{"compound": "ScZn2Sb", "space_group": "I4/mmm, No. 139", "method": "r²SCAN+SOC", "cell volume (8 atoms) [Å³]": 154.8, "volume per atom [Å³]": 19.36}
{"compound": "beta-NbO(PO4)", "space_group": "P2_1/c, No. 14", "method": "r2SCAN meta-GGA", "cell volume (56 atoms) [Å³]": 799.7}
{"compound": "MoO2Cl2", "space_group": "Cc, No. 9", "method": "rVV10", "volume of the unit cell [Å³]": 420.1, "number of formula units Z": 4}
{"compound": "Ruddlesden-Popper Sr3Cr2O7", "space_group": "I4/mmm", "method": "r2SCAN meta-GGA", "volume of the unit cell (Z = 2) [Å³]": 290.9}